Calculated properties

Formula & Space group & Theory & Result \\
\hline
KNaCd2Bi2 & P-3m1 & r2SCAN & density 6.189 g/cm³; mean distance to the nearest neighbour 3.121 Å; lattice constant a 4.962 Å; lattice constant c 8.869 Å; mean distance from Bi to its 3 nearest neighbours 2.967 Å \\
ZnAuTiMg & F-43m, no. 216 & r2SCAN & reflectance (450 nm) 44 %; reflectance (550 nm) 45 %; reflectance (633 nm) 52 %; reflectance (650 nm) 52 % \\
FeHf2B2 & Cmmm, no. 65 & r2SCAN & net magnetic moment 0.0 μB per atom \\
WIn2O4 & P-3m1, no. 164 & HSE06 & computed band gap 2.7 eV \\